Calculated properties

* La4CoBi [C2/c]: r2SCAN meta-GGA principal component of the electric field gradient at the cobalt site 11.3 ×10²¹ V/m², quadrupole asymmetry parameter for cobalt 0.26, magnitude of the Co quadrupole coupling constant 115 MHz, highest pure quadrupole resonance frequency of cobalt 24.4 MHz, principal component of the electric field gradient at the bismuth site -10.1 ×10²¹ V/m², quadrupole asymmetry parameter for bismuth 0.44